Q: What does rVV10 give for CH3Cl3Sn [Pnma] (pressurized to 2 GPa)?
A: The mean electron effective mass is 0.63 m_e.